r2SCAN predicts that Fe2CoNi5 (P2/m) has a unit cell volume of 86.95 Å³ and a number of formula units Z of 1.

PBEsol gives IrRhPb4 (P4/mmm) a volume of the conventional unit cell (6 atoms) of 142.5 Å³.

vdW-DF3-opt1 gives SrCaSi (P4_2/mmc) a unit cell volume (Z = 2) of 196.1 Å³ and a volume per atom of 32.68 Å³.

PBEsol gives Ge2Si3 (C2/m) a unit-cell volume of 423.2 Å³ and a number of formula units Z of 4.